Simulation summary

PET-MAD-S 1.6 (machine-learned potential) run on SnPb2SrTe4 (space group P4/mmm) finished: cell volume V (8 atoms) = 280.4 Å³